Calculated properties

MACE-MPA-0 (machine-learned potential) run on Al2In2BiAsSb2 (space group Fmm2) finished: volume of the unit cell (Z = 4) = 1022 Å³, volume per atom = 31.92 Å³